Simulation summary

We ran r2SCAN on Tc2FeGe [Fm-3m] and found that its maximum on-site magnetic moment is 2.71 μB, its spontaneous magnetization is 0.00 T, its abs(P(EF)) is 0.0 % and its energy of the lowest non-ferromagnetic order relative to the ferromagnetic state is -11 meV per magnetic atom.